Computed values

Ti6Ni16Ge7 in Fm-3m by PET-MAD-S 1.6 (machine-learned potential) => unit cell volume 1444 Å³, number of atoms in the cell 116